Calculated properties

With r2SCAN+rVV10, we obtain for In₂₃MoAs₈Te₂₄ in Cm (remark: the magnetic order is undecided) a total spin moment of 3.00 μB/formula unit.
With r2SCAN+rVV10, we obtain for KNiO₂ in Cmcm (remark: the magnetic order is undecided) a total spin moment of 1.0 μB/formula unit.
Calculations on Cs₂La₂Ta₃NbO₁₄ in Cmm2 with hybrid DFT (HSE06) yield a total spin moment of 0.00 μB/formula unit.
Calculations on Co₂Ir₂NiAg in Amm2 with DFT (PBEsol) (remark: another spin order may be lower) yield a total spin moment of 4.05 μB/formula unit.
Calculations on Gd₂Ag₂Ge₃ in P2₁/m with PBE+U yield a total spin moment of 0.00 μB/formula unit.
Calculations on monticellite (CaMgSiO4) in Pnma with DFT (r2SCAN) yield a total spin moment of 0.00 μB/formula unit.
Calculations on TbOCl in P4/nmm with PBEsol+D3 (remark: other calculations of this phase find no net moment) yield a total spin moment of 6.0 μB/formula unit.
With DFT (PBE), we obtain for gadolinium dioxymonocyanamide in P-3m1 a total spin moment of 0.00 μB/formula unit.
Calculations on CoNiCu in I4mm with DFT (LDA) (remark: another spin order may be lower) yield a total spin moment of 2.13 μB/formula unit.
Calculations on LiZnN in F-43m with r2SCAN+rVV10 yield a total spin moment of 0.00 μB/formula unit.
With DFT (r2SCAN), we obtain for NiRh3Be16Al4 in P-43m a total spin moment of 0.00 μB/formula unit.
With DFT (r2SCAN), we obtain for Fe₅Pt₄ in I4/mmm a total spin moment of 16.62 μB/formula unit.